| Formula | Space group | Method | Result |
|---|---|---|---|
| F$_8$Li$_2$PuU | #82 | HSE06 | maximum absolute site-projected moment within Pu spheres 4.47 Bohr magnetons; maximum absolute site-projected moment within U spheres 2.52 Bohr magnetons |
| CuO$_{24}$P$_6$Sn$_2$Ti$_3$ | #1 | HSE06 | maximum absolute site-projected moment within Cu spheres 0.80 Bohr magnetons |